Simulation summary

PET-OMat-S (machine-learned potential) run on GeSi5C5Sn (Cm, no. 8) finished: cell volume V = 308.1 Å³, number of formula units Z = 2
MACE-MPA-0+D3(BJ) (machine-learned potential) run on SnHf3O8 (P3m1, no. 156) finished: volume of the unit cell = 362.0 Å³, number of formula units Z = 1
PBE+U run on EuFeCo3C (P6/mmm, no. 191) finished: volume of the unit cell = 152.6 Å³, number of atoms in the cell = 12, volume per atom = 12.72 Å³
DFT-HSE06 run on NaAgGeF6 (P321, no. 150) finished: unit cell volume (27 atoms) = 402.8 Å³
DFT (LDA) run on CaNi2Si2 (I4/mmm, no. 139) finished: cell volume V (10 atoms) = 144.5 Å³
PET-OMAD-S (machine-learned potential) run on LaPd4Zn (F-43m, no. 216) finished: cell volume = 425.8 Å³, number of formula units Z = 4
DFT-r2SCAN run on Na2Mn(SO4)F2 (C2/c, no. 15) finished: volume of the unit cell = 492.0 Å³, number of formula units Z = 4
DFT-r2SCAN run on Hf5Ni2Pt (Ibam, no. 72) finished: unit-cell volume (32 atoms) = 581.4 Å³